Simulation summary

v2-sregTM gives MnPd5As [P4/mmm, tetragonal] (-3% equibiaxial strain in (001), other strain components zero) (remark: not the ground state) a N(E) within ~0.4 eV of E_F of 0.383 states/eV per atom and a highest spin moment of any atom of 3.962 μB.